Computed values

r²SCAN+rVV10 gives BaSnS2 in P2_1/c, no. 14 (remark: without LO-TO splitting) a highest phonon wavenumber at q = 0 (without LO–TO splitting) of 291 cm^-1.